First-principles data

Task: estimate the r2SCAN result for Sn<sub>3</sub>Ir<sub>4</sub>MgY<sub>2</sub> [P-4m2, no. 115].
Answer: bare plasma frequency ω<sub>pl</sub> 3.79 eV, rms Fermi velocity ⟨v_F²⟩^(1/2) 4.76 ×10⁵ m/s, product of resistivity and mean free path 17.2 ×10⁻¹⁶ Ω m², lowest plasma frequency ω<sub>p</sub> 3.29 eV, largest principal plasma frequency 4.02 eV and resistivity × MFP along the best axis 15.2 ×10⁻¹⁶ Ω m²

Task: estimate the r²SCAN+rVV10 result for MnNa<sub>2</sub>Te<sub>3</sub> [C2/m, no. 12].
Answer: bare plasma frequency ω<sub>pl</sub> 0.99 eV, rms Fermi velocity ⟨v_F²⟩^(1/2) 2.23 ×10⁵ m/s, product of resistivity and mean free path 117 ×10⁻¹⁶ Ω m², lowest plasma frequency ω<sub>p</sub> 0.77 eV, largest principal plasma frequency 1.13 eV and resistivity × MFP along the best axis 92.9 ×10⁻¹⁶ Ω m²

Task: estimate the r2SCAN result for SnPdY [P-62m, no. 189].
Answer: bare plasma frequency ω<sub>pl</sub> 3.47 eV, rms Fermi velocity ⟨v_F²⟩^(1/2) 4.31 ×10⁵ m/s, product of resistivity and mean free path 18.8 ×10⁻¹⁶ Ω m², lowest plasma frequency ω<sub>p</sub> 2.85 eV, largest principal plasma frequency 4.47 eV and resistivity × MFP along the best axis 12.3 ×10⁻¹⁶ Ω m²

Q: What does r2SCAN give for Al<sub>9</sub>PtSr [P6<sub>3</sub>/mmc, no. 194]?
A: The bare plasma frequency ω<sub>pl</sub> is 4.03 eV, the rms Fermi velocity ⟨v_F²⟩^(1/2) is 6.88 ×10⁵ m/s, the product of resistivity and mean free path is 21.7 ×10⁻¹⁶ Ω m², the lowest plasma frequency ω<sub>p</sub> is 3.65 eV, the largest principal plasma frequency is 4.20 eV and the resistivity × MFP along the best axis is 19.9 ×10⁻¹⁶ Ω m².

Task: estimate the r2SCAN result for W<sub>2</sub>Nb [Fmmm, no. 69].
Answer: bare plasma frequency ω<sub>pl</sub> 7.09 eV, rms Fermi velocity ⟨v_F²⟩^(1/2) 8.54 ×10⁵ m/s, product of resistivity and mean free path 8.73 ×10⁻¹⁶ Ω m², lowest plasma frequency ω<sub>p</sub> 6.76 eV, largest principal plasma frequency 7.36 eV and resistivity × MFP along the best axis 8.07 ×10⁻¹⁶ Ω m²

Task: estimate the r2SCAN result for Zr2Ti3S2 [C2/m].
Answer: bare plasma frequency ω<sub>pl</sub> 2.72 eV, rms Fermi velocity ⟨v_F²⟩^(1/2) 2.91 ×10⁵ m/s, product of resistivity and mean free path 20.8 ×10⁻¹⁶ Ω m², lowest plasma frequency ω<sub>p</sub> 2.38 eV, largest principal plasma frequency 3.21 eV and resistivity × MFP along the best axis 15.3 ×10⁻¹⁶ Ω m²

Q: What does r²SCAN+rVV10 give for Bi<sub>2</sub>Sr<sub>6</sub>ON [Fm-3m, no. 225]?
A: The bare plasma frequency ω<sub>pl</sub> is 2.80 eV, the rms Fermi velocity ⟨v_F²⟩^(1/2) is 5.96 ×10⁵ m/s and the product of resistivity and mean free path is 37.7 ×10⁻¹⁶ Ω m².

Q: What does r2SCAN give for NiLaSi<sub>3</sub> [Cmmm, no. 65]?
A: The bare plasma frequency ω<sub>pl</sub> is 3.62 eV, the rms Fermi velocity ⟨v_F²⟩^(1/2) is 5.78 ×10⁵ m/s, the product of resistivity and mean free path is 23.1 ×10⁻¹⁶ Ω m², the lowest plasma frequency ω<sub>p</sub> is 2.32 eV, the largest principal plasma frequency is 4.34 eV and the resistivity × MFP along the best axis is 16.2 ×10⁻¹⁶ Ω m².

Q: What does r2SCAN give for Cu<sub>2</sub>EuCaSb<sub>2</sub> [P-3m1, no. 164]?
A: The bare plasma frequency ω<sub>pl</sub> is 1.34 eV, the rms Fermi velocity ⟨v_F²⟩^(1/2) is 3.47 ×10⁵ m/s, the product of resistivity and mean free path is 99.1 ×10⁻¹⁶ Ω m², the lowest plasma frequency ω<sub>p</sub> is 0.64 eV, the largest principal plasma frequency is 1.58 eV and the resistivity × MFP along the best axis is 72.1 ×10⁻¹⁶ Ω m².

Q: What does r2SCAN give for MnCu2Zn [Fm-3m]?
A: The bare plasma frequency ω<sub>pl</sub> is 7.76 eV, the rms Fermi velocity ⟨v_F²⟩^(1/2) is 8.58 ×10⁵ m/s, the product of resistivity and mean free path is 7.80 ×10⁻¹⁶ Ω m² and the transport spin polarisation is 49 %.

Task: estimate the r2SCAN result for CeLiSi<sub>2</sub> [Pnma, no. 62].
Answer: bare plasma frequency ω<sub>pl</sub> 1.43 eV, rms Fermi velocity ⟨v_F²⟩^(1/2) 1.93 ×10⁵ m/s, product of resistivity and mean free path 50.4 ×10⁻¹⁶ Ω m², lowest plasma frequency ω<sub>p</sub> 1.29 eV, largest principal plasma frequency 1.63 eV and resistivity × MFP along the best axis 41.9 ×10⁻¹⁶ Ω m²

Task: estimate the r2SCAN result for Zn<sub>3</sub>Pt<sub>12</sub>Mo [P4/mmm, no. 123].
Answer: bare plasma frequency ω<sub>pl</sub> 3.88 eV, rms Fermi velocity ⟨v_F²⟩^(1/2) 3.25 ×10⁵ m/s, product of resistivity and mean free path 11.5 ×10⁻¹⁶ Ω m², lowest plasma frequency ω<sub>p</sub> 2.61 eV, largest principal plasma frequency 4.38 eV and resistivity × MFP along the best axis 9.19 ×10⁻¹⁶ Ω m²